Computed values

crystal & space group & theory & result \\
\hline
Al2NiPt & I-4m2, tetragonal & DFT-LDA & unit cell volume 102.5 Å³; number of formula units Z 2 \\
CoCuInBi & Pmn21 & r²SCAN & unit cell volume (8 atoms) 141.8 Å³ \\
CdSr2F6 & Cmce, orthorhombic & SevenNet-0 (machine-learned potential) & unit cell volume (36 atoms) 580.9 Å³ \\
V4CN3 & P3m1 & r²SCAN & unit cell volume (8 atoms) 86.47 Å³ \\
A15-type V3Ge & - & GGA-PBE & unit cell volume 108.0 Å³; number of atoms in the cell 8 \\
Zn2Ge2P2SbAs & P1, triclinic & PET-OMat-S (machine-learned potential) & unit cell volume 186.2 Å³; number of atoms in the cell 8; volume per atom 23.28 Å³ \\
Hg4GeS6 & Cc, monoclinic & rSCAN & unit cell volume (44 atoms) 1072 Å³ \\
Sc3Co2Pd & P4/mmm & SevenNet-0 (machine-learned potential) & unit cell volume (Z = 1) 97.51 Å³ \\